r²SCAN run on Sc8CTe4Se3 (R-3m) finished: E_hull = 39 meV/atom, atomization energy per atom = 4.98 eV per atom, electronic density of states at the Fermi level N(EF) = 0.40 per eV per atom, unenhanced Sommerfeld coefficient γ = 14.9 mJ/(mol K²), density = 5.32 g/cm3, formation energy E_f calculated with spin–orbit coupling (SOC) = -1.444 eV per atom
r²SCAN run on pyrochlore Sm2Tc2O7 finished: molar heat capacity at constant volume at 50 K = 34 J/(mol K), molar heat capacity at constant volume at 100 K = 89 J/(mol K), molar heat capacity at constant volume at 200 K = 172 J/(mol K), molar heat capacity at constant volume at 298 K = 214 J/(mol K), molar heat capacity at constant volume at 600 K = 256 J/(mol K), molar heat capacity at constant volume at 1000 K = 267 J/(mol K)
r2SCAN, harmonic run on Ni13Pd2 (#2) finished: r2SCAN ratio of the top to the bottom of the first phonon gap (1 if gapless) = 1, r2SCAN ZPE = 34.1 meV/atom, r²SCAN-calculated S_vib at 298 K = 470 J/(mol K)
PBEsol+DMFT run on MnAl5 (#189), (10-10) slab, 8.1 Å slab finished: Sommerfeld parameter γ = 7.836 mJ/(mol K²)